## Sc3NiSi3 (space group C2/m)
DFT-r2SCAN results
unit cell volume: 466.5 Å³
number of atoms in the cell: 28

## UO2 (space group Fm-3m)
B3LYP results
unit cell volume (12 atoms): 168.5 Å³

## bcc Nb
AM05 results
unit-cell volume: 35.09 Å³
number of atoms in the cell: 2

## Cs2CdFe(CN)6 (space group Fm-3m)
DFT-r2SCAN results
conventional cell volume (64 atoms): 1229 Å³

## RbMgAsBr5Cl (space group P1)
BEEF-vdW results
unit-cell volume (Z = 1): 319.1 Å³
volume per atom: 35.46 Å³

## CdCrF6 (space group R-3)
DFT-PBEsol results
volume of the unit cell (hexagonal axes, Z = 3): 326.8 Å³

## Ta3AgSi (space group C2)
DFT-r2SCAN results
cell volume V: 2734 Å³
number of formula units Z: 32

## Ti2Pt (space group I4/mmm)
DFT-PBEsol results
volume of the unit cell: 92.87 Å³
number of atoms in the cell: 6

## ThNi2B2C (space group Fmmm)
SevenNet-0 (machine-learned potential) results
unit cell volume (24 atoms): 278.3 Å³

## GaAs (space group C2/m)
DFT-HSE06 results
unit cell volume: 186.4 Å³
number of atoms in the cell: 8

## VMo3Se6Te2 (space group P3m1)
rev-vdW-DF2 results
cell volume V: 258.3 Å³
number of atoms in the cell: 12

## Sr2CoAl6 (space group Fm-3m)
DFT-PBE results
volume of the unit cell (Z = 4): 731.9 Å³
volume per atom: 20.33 Å³

## Cd2SSe (space group R3m)
DFT-PBEsol results
volume of the conventional unit cell (hexagonal axes): 317.8 Å³
number of formula units Z: 3
volume per atom: 26.48 Å³

## ordered Mg0.6Zn0.4Se0.2Te0.8 (space group R3m)
DFT-HSE06 results
unit-cell volume (hexagonal axes): 914.9 Å³
number of atoms in the cell: 30
volume per atom: 30.50 Å³

## Y2RuNi3 (space group R-3m)
vdW-DF-C09 results
unit cell volume (hexagonal axes): 275.5 Å³
number of atoms in the cell: 18

## Tl2AgCuF6 (space group Fm-3m)
r²SCANh results
volume of the unit cell (40 atoms): 613.6 Å³
volume per atom: 15.34 Å³

## LuLa4Sc3Si4 (space group C2/m)
PET-OMAD-S (machine-learned potential) results
unit cell volume: 591.5 Å³
number of atoms in the cell: 24

## K3Cl2Br (space group Immm)
DFT-PBE results
volume of the unit cell: 410.8 Å³
number of formula units Z: 2
volume per atom: 34.24 Å³

## RbK2LaCl6 (space group R3)
MACE-MPA-0 (machine-learned potential) results
unit cell volume (hexagonal axes, 30 atoms): 1123 Å³

## VNbCo6 (space group P-6m2)
rVV10 results
conventional cell volume (8 atoms): 93.14 Å³

## Zr4CdGa (space group I422)
PET-OMAD-S (machine-learned potential) results
unit-cell volume: 249.0 Å³
number of atoms in the cell: 12

## ThZnP2 (space group P3m1)
DFT-r2SCAN results
volume of the conventional unit cell: 95.64 Å³
number of atoms in the cell: 4

## CsRbCaH4 (space group I4mm)
DFT-r2SCAN results
conventional cell volume: 313.0 Å³
number of atoms in the cell: 14

## SnO (space group P2_13)
rMS-RPBEl results
conventional cell volume: 149.6 Å³
number of atoms in the cell: 8